First-principles data

With r²SCAN, we obtain for Zr6RhPd in R-3 a real permittivity ε′ at 633 nm of -8.6 and an imaginary part of the relative permittivity at 633 nm of 28.
With r²SCAN, we obtain for Mo1 P2 in C2/m a real permittivity ε′ at 633 nm of 21 and an imaginary part of the relative permittivity at 633 nm of 14.